Simulation summary

[PET-OMAD-S (machine-learned potential)] GaPSe3Te (P1), Si_Ga defect, 1 of 6 replaced: ΔE_sub = 0.73 eV
[TM] In2Sb2S3Te3 (R3m), P_S defect (site 3 of 3), 1 of 12 replaced (remark: doubtful: it includes the strain energy of another functional's geometry): ΔE_sub = 1.75 eV
[hybrid DFT (HSE06)] Cs2LiTlCl6 (Fm-3m), Pb_Li defect, 1 of 4 replaced (remark: doubtful: it includes the strain energy of another functional's geometry): ΔE_sub = 2.11 eV
[DFT (r2SCAN)] Sr2Pd3ZnSi4 (C222), Ni substituting for Pd (4-fold site), 1 in 9: ΔE_sub = 0.75 eV
[DFT (r2SCAN)] CsCrP2S7 (C2), As_S defect (site 1 of 4), 1 of 28 replaced: ΔE_sub = 1.57 eV
[PET-OMat-S (machine-learned potential)] Ti3InS6 (R-3), Sc_In defect, 1 of 4 replaced: ΔE_sub = -2.14 eV
[DFT (r2SCAN)] Sc5Sb3S (P-31m), P_S defect, 1 of 6 replaced: ΔE_sub = 1.23 eV
[hybrid DFT (HSE06)] Ti2Rh (I4/mmm), Au_Ti defect, 1 of 18 replaced: ΔE_sub = 1.06 eV